At the r²SCAN+D4 level, Al₅P₄Sb (space group Imm2) shows an effective mass of electrons of 0.33 m_e.
At the r²SCAN+U level, Rb₃Hg₂NiF₉ (space group P-3m1) shows an effective mass of electrons of 0.46 m_e.
According to r²SCAN, AgCd₂InSe₄ (space group I-42m) has an effective mass of electrons of 0.08 m_e.
At the TM level, NaAuS2 (space group C2/m) shows an effective mass of electrons of 0.28 m_e.
According to DFT-LDA, InPO (space group C2/m) has an effective mass of electrons of 0.22 m_e.
According to r²SCAN, Li3Nd3W2O12 (space group Ia-3d) has an effective mass of electrons of 1.50 m_e.
At the GGA-PBEsol level, Mg2CdZnSe3S (space group Cm) shows an effective mass of electrons of 0.15 m_e.
At the r²SCAN+rVV10 level, SrInSe2 (space group P1) shows an effective mass of electrons of 0.30 m_e.